First-principles data

Cu10Sn3 with Au on 10 of 20 Cu sites and Zn on 2 of 6 Sn sites | DFT (r2SCAN) (remark: it fails the test of stability) | excess volume relative to the pure elements: -3.61 % | formation energy: -0.0540 eV/atom | signed distance to the convex hull of competing phases (negative if stable): 0.063 eV/atom
ZrPdAgZn (F-43m) | DFT (r2SCAN) | convex hull distance ΔE_hull: 100 meV per atom | energy of cohesion: 3.88 eV atom⁻¹ | DOS at the Fermi level: 0.69 per eV per atom | bare Sommerfeld coefficient: 6.52 mJ/(mol K²) | calculated density: 9.07 g/cm3
Ag2AlMg2 (#71) | DFT (r2SCAN) | convex hull distance ΔE_hull: 64 meV per atom | energy of cohesion: 2.66 eV atom⁻¹ | DOS at the Fermi level: 0.28 per eV per atom | bare Sommerfeld coefficient: 3.25 mJ/(mol K²) | calculated density: 5.06 g/cm3
molybdenum borocarbide (Mo2BC) (#63) | DFT (r2SCAN) | CV at 50 K: 9.6 J/(mol K) | CV at 100 K: 29.6 J/(mol K) | CV at 200 K: 56.4 J/(mol K) | CV at 298 K: 72.8 J/(mol K) | CV at 600 K: 91.2 J/(mol K) | CV at 1000 K: 96.4 J/(mol K)
Au2Pd3Sr (#191) | PBEsol+DMFT | γ: 5.136 mJ/(mol K²)
GeNi5 (#12), +2% biaxial strain parallel to (100) | PBEsol+DMFT | γ: 34.488 mJ/(mol K²)
pyrite-type MgSe2 (#205) | PET-OMAD-S (machine-learned potential) | mean linear thermal expansivity at room temperature: 13.54 10⁻⁶/K | Gruneisen gamma at room temperature: 1.180 | heat capacity at constant pressure (300 K): 71.25 J/(mol K) | 298.15 K entropy: 103.53 J/(mol K)
AtBa2N2 (#15) | r2SCAN+rVV10 | convex hull distance ΔE_hull: 0.0 meV per atom | DOS at the Fermi level: 0.33 per eV per atom | bare Sommerfeld coefficient: 3.90 mJ/(mol K²) | calculated density: 6.17 g/cm3 | formation enthalpy with spin-orbit coupling: -1.114 eV atom⁻¹
LaZnPO (P4/nmm) | DFT (r2SCAN) | vibrational contribution to the entropy at 50 K: 10.8 J/(mol K) | vibrational contribution to the entropy at 100 K: 36.0 J/(mol K) | vibrational contribution to the entropy at 200 K: 82.0 J/(mol K) | vibrational contribution to the entropy at 298 K: 115.6 J/(mol K) | vibrational contribution to the entropy at 600 K: 181.2 J/(mol K) | vibrational contribution to the entropy at 1000 K: 231.2 J/(mol K)
Au3CoNi3 (#44) | PBEsol+DMFT | γ: 88.34 mJ/(mol K²)
Pt2Se3Zn (#164) | DFT (r2SCAN) | convex hull distance ΔE_hull: 102 meV per atom | energy of cohesion: 3.85 eV atom⁻¹ | DOS at the Fermi level: 0.10 per eV per atom | bare Sommerfeld coefficient: 1.38 mJ/(mol K²) | calculated density: 9.69 g/cm3 | formation enthalpy with spin-orbit coupling: -0.428 eV atom⁻¹
Mn2Na3S6Ti (#12) | DFT (r2SCAN) | convex hull distance ΔE_hull: 11 meV per atom | energy of cohesion: 3.99 eV atom⁻¹ | DOS at the Fermi level: 0.20 per eV per atom | bare Sommerfeld coefficient: 5.8 mJ/(mol K²) | calculated density: 3.10 g/cm3